DFT results

Q: What does r2SCAN give for cubic Ca2 F1 N1 in Fd3̄m (for T = 300 K)?
A: The frequency below which heat is carried in 100 nm grains (50%) is 90 cm-1 and the frequency below which heat is carried in 100 nm grains (90%) is 318 cm-1.

Q: What does r2SCAN give for triclinic Na₂HPO₄·H₂O in P1̄ (for T = 300 K)?
A: The frequency below which heat is carried in 100 nm grains (50%) is 61 cm-1 and the frequency below which heat is carried in 100 nm grains (90%) is 178 cm-1.

Task: estimate the r2SCAN result for monoclinic Ba1 Cu1 P3 Si2 in P2₁/m (for T = 600 K).
Answer: frequency below which heat is carried in 100 nm grains (50%) 56 cm-1 and frequency below which heat is carried in 100 nm grains (90%) 304 cm-1

Q: What does r2SCAN give for monoclinic O3 Sr1 Ti1 in P2₁/m (for T = 600 K)?
A: The frequency below which heat is carried in 100 nm grains (50%) is 86 cm-1 and the frequency below which heat is carried in 100 nm grains (90%) is 578 cm-1.

Q: What does r2SCAN+U+rVV10 give for SnMoO2 in P2/c (at 300 K)?
A: The frequency below which heat is carried in 100 nm grains (50%) is 94 cm-1 and the frequency below which heat is carried in 100 nm grains (90%) is 244 cm-1.

Q: What does r2SCAN give for orthorhombic Cl2 Yb1 in Pbca (for T = 300 K)?
A: The frequency below which heat is carried in 100 nm grains (50%) is 37 cm-1 and the frequency below which heat is carried in 100 nm grains (90%) is 101 cm-1.

Task: estimate the r2SCAN+U result for monoclinic Ba2 Mn1 O8 P2 in P2₁/c (for T = 300 K).
Answer: frequency below which heat is carried in 100 nm grains (50%) 40 cm-1 and frequency below which heat is carried in 100 nm grains (90%) 208 cm-1

Q: What does r2SCAN give for jervisite (NaScSi₂O₆) (for T = 300 K)?
A: The frequency below which heat is carried in 100 nm grains (50%) is 136 cm-1 and the frequency below which heat is carried in 100 nm grains (90%) is 452 cm-1.